Formula; Space group; Method; Result
BaNiB₂O₅; P1, triclinic; HSE06; size of the largest magnetic moment inside any nickel atomic sphere 1.67 μ_B
Rb₃CuNi₂F₉; C2/m, monoclinic; HSE06; "size of the largest magnetic moment inside any nickel atomic sphere 1.74 μ_B; size of the largest magnetic moment inside any copper atomic sphere 0.82 μ_B"
BaMo(AsO₄)₂; P-3, trigonal; HSE06; size of the largest magnetic moment inside any molybdenum atomic sphere 1.13 μ_B
Sr4Fe2WMoO12; P-1; HSE06; "size of the largest magnetic moment inside any iron atomic sphere 3.91 μ_B; size of the largest magnetic moment inside any molybdenum atomic sphere 0.87 μ_B; size of the largest magnetic moment inside any oxygen atomic sphere 0.11 μ_B"
2H-niobium diselenide; P6₃/mmc, hexagonal; HSE06; size of the largest magnetic moment inside any niobium atomic sphere 0.61 μ_B
CsSn₂MoF₈; P-1, triclinic; HSE06; size of the largest magnetic moment inside any molybdenum atomic sphere 1.76 μ_B
Ba₃Cu₃Sc₃InO₁₂; I222, orthorhombic; HSE06; "size of the largest magnetic moment inside any copper atomic sphere 0.68 μ_B; size of the largest magnetic moment inside any oxygen atomic sphere 0.17 μ_B"
PbCeOS2; P4/nmm; HSE06; size of the largest magnetic moment inside any cerium atomic sphere 0.58 μ_B